Calculated properties

| compound | case | method | intracrystalline diffusion barrier [RT] | base-10 logarithm of the Henry's law coefficient in mmol/g/bar |
|---|---|---|---|---|
| cancrinite-type AlAsO4 at 1 bar and 310 K | CF4 alone | The DFT code (rVV10) | 0.220 | 2.41 |